Crystal, Space group, Method, Net magnetic moment [μB/formula unit]
monoclinic Hg3AsO4I, Cc, HSE06+D3, 0.00